First-principles data

The (0001) surface of Sc3Zr (space group P63/mmc) (7.6 Å film) was studied in r2SCAN, where its density of states within about 0.2 eV of the Fermi level equals 1.732 states/eV per atom.
VO (vanadium monoxide) (space group P4/nmm) was studied in LDA, where its density of states within about 0.2 eV of the Fermi level equals 0.668 states/eV per atom and its mean Fermi velocity equals 3.863 10⁵ m/s.
Within HSE06, 1T-palladium diselenide is found to have a density of states within about 0.2 eV of the Fermi level of 0.294 states/eV per atom and a mean Fermi velocity of 4.921 10⁵ m/s.
Within LDA, VReS3Se (space group P3m1) (in the WReS3Se lattice) is found to have a density of states within about 0.2 eV of the Fermi level of 0.892 states/eV per atom and a largest spin moment on one atom of 0.000 μB.
Within r2SCAN, LaSb (lanthanum antimonide) (space group Pm-3m) (in the LaAs lattice) is found to have a density of states within about 0.2 eV of the Fermi level of 0.631 states/eV per atom and a mean Fermi velocity of 3.993 10⁵ m/s.
MgAgCu2 (space group I-4m2) was studied in mTASK, where its density of states within about 0.2 eV of the Fermi level equals 0.260 states/eV per atom and its mean Fermi velocity equals 12.98 10⁵ m/s.
Within HSE12s, IrGe (space group P21/c) is found to have a density of states within about 0.2 eV of the Fermi level of 0.047 states/eV per atom.
A (100)-oriented film of La3Ir (ca. 11 Å thick) was studied in PBEsol, where its density of states within about 0.2 eV of the Fermi level equals 1.322 states/eV per atom.